We ran CHGNet 0.3.0+D3(BJ) (machine-learned potential) on HfO2 (Pca21) and found that its unit cell volume is 133.2 Å³, its number of formula units Z is 4 and its volume per atom is 11.10 Å³.
When Ba2Mg2As2O (I4/mmm) is calculated with SevenNet-0 (machine-learned potential) (remark: doubtful: it relaxed to a cell whose proportions differ from the given one's by over 8%), the unit cell volume is 370.2 Å³ and the number of formula units Z is 2.
We ran r2SCAN+rVV10 on Bi$_2$NaKCl$_8$ (P2/m) and found that its unit cell volume is 357.5 Å³ and its number of atoms in the cell is 12.
When BiAuBa (P6$_3$/mmc) is calculated with PET-OMAD-S (machine-learned potential), the unit-cell volume is 190.7 Å³ and the number of atoms in the cell is 6.
When Ag$_2$CO$_3$ (P2$_1$/m) is calculated with DFT (PBEsol), the cell volume (Z = 2) is 148.2 Å³.
We ran r2SCAN+rVV10 on ZrGaTe (I4/mmm) and found that its unit cell volume (12 atoms) is 257.4 Å³ and its volume per atom is 21.45 Å³.
We ran r2SCAN meta-GGA on Nb$_3$Ta (Fm$\bar{3}$m) and found that its volume of the conventional unit cell is 288.6 Å³ and its number of formula units Z is 4.
When PaGeAs (I4/mmm) is calculated with r2SCAN meta-GGA, the unit-cell volume is 260.5 Å³ and the number of formula units Z is 4.